DFT results

crystal; space group; theory; result
LaNiPdGa; R3m, rhombohedral; r2SCAN; "average QTAIM atomic volume of La 22.6 Å3; average QTAIM atomic volume of Ni 16.9 Å3; average QTAIM atomic volume of Pd 21.6 Å3; average QTAIM atomic volume of Ga 17.0 Å3"
SrCuAu; P-6m2, hexagonal; r2SCAN; "average QTAIM atomic volume of Sr 19.3 Å3; average QTAIM atomic volume of Cu 20.8 Å3; average QTAIM atomic volume of Au 31.1 Å3"
ordered TiI0.5Cl2.5; Amm2, orthorhombic; r2SCAN+U+rVV10; "average QTAIM atomic volume of Ti 9.5 Å3; average QTAIM atomic volume of I 43.9 Å3; average QTAIM atomic volume of Cl 30.8 Å3"
Hf3CuZn3; Imm2, orthorhombic; r2SCAN; "average QTAIM atomic volume of Hf 16.6 Å3; average QTAIM atomic volume of Cu 16.7 Å3; average QTAIM atomic volume of Zn 17.9 Å3"
Cs8H5F3; R-3m, rhombohedral; r2SCAN+rVV10; "average QTAIM atomic volume of Cs 39.3 Å3; average QTAIM atomic volume of H 18.8 Å3; average QTAIM atomic volume of F 18.1 Å3"
Ca4LaSe5; I4/mmm, tetragonal; r2SCAN+rVV10; "average QTAIM atomic volume of Ca 14.0 Å3; average QTAIM atomic volume of La 22.7 Å3; average QTAIM atomic volume of Se 37.0 Å3"
ordered Mg0.5Zn4.5Cu; P6/mmm, hexagonal; r2SCAN; "average QTAIM atomic volume of Mg 6.4 Å3; average QTAIM atomic volume of Cu 13.3 Å3; average QTAIM atomic volume of Zn 15.4 Å3"
AgBiTeSe; P63mc, hexagonal; r2SCAN+rVV10; "average QTAIM atomic volume of Ag 24.8 Å3; average QTAIM atomic volume of Bi 25.5 Å3; average QTAIM atomic volume of Te 34.7 Å3; average QTAIM atomic volume of Se 34.5 Å3"